Simulation summary

r²SCAN gives tetragonal B2CS (No. 115) a total spin moment of 0.00 μB/formula unit.
r2SCAN+rVV10 predicts that monoclinic CaYO4 (No. 8) has a M_tot of 0.00 μB per formula unit.
r²SCAN predicts that cubic IrFe3 (No. 225) has a total spin moment per formula unit of 9.58 μB.
r2SCAN+rVV10 predicts that Pd4Ni3 (R-3m) (remark: other calculations of this phase find no net moment) has a total magnetic moment of 3.96 μB/formula unit.
r2SCAN+U gives monoclinic Ti4Fe3O13 (No. 8) a magnetic moment of 5.0 μB per formula unit.
r2SCAN+U gives SrMo2O2(P2O7)2 (P21/c) a M_tot of 0.00 μB per formula unit.
HSE06 gives Ag3CuF6 (I4/m) a net magnetic moment of 0.00 μB/formula unit.
r2SCANh predicts that triclinic Ir15SmLa16O48 (No. 2) (remark: 4f moments left out) has a magnetic moment of 0.00 μB per formula unit.